DFT results

Calculations on AgPdIO6 in P-31c with r2SCAN meta-GGA yield a ΔEf of -0.34 eV per atom.
With r²SCAN+rVV10, we obtain for K5SnAs3 in P21/c a ΔEf of -0.59 eV per atom.
Calculations on Cs3PuO4(OH)2·3H2O in C2/c with r²SCAN+U yield a ΔEf of -1.62 eV per atom.
Calculations on TiN in P-62m with DFT-LDA (remark: doubtful: it includes the strain energy of another functional's geometry) yield a ΔEf of -1.99 eV per atom. In experiments on TiN (B1, Fm-3m), the formation enthalpy is -336.2 kJ/mol, or -1.742 eV/atom (298 K).
Calculations on Pb4GeTeS4 in R3m with r²SCAN+rVV10 yield a ΔEf of -0.52 eV per atom.
Calculations on Sn3GeTe4 in P3m1 with rVV10 yield a ΔEf of -0.17 eV per atom.
With r²SCAN+rVV10, we obtain for Ba2Se3 in I41md a ΔEf of -1.90 eV per atom.
With r2SCAN meta-GGA, we obtain for Li2SrBe4O6 in P4/ncc a ΔEf of -2.76 eV per atom.
Calculations on Rb2Pu3IrO12 in C2 with r2SCAN meta-GGA yield a ΔEf of -2.25 eV per atom.
With r²SCAN+rVV10, we obtain for FeNi2Bi in P-1 a ΔEf of -0.04 eV per atom.
Calculations on Pb6Se3S2 in C2/m with HSE06 hybrid DFT yield a ΔEf of -0.43 eV per atom.
With GGA-PBEsol, we obtain for Mg3NiPd12B2 in R3m a ΔEf of -0.46 eV per atom.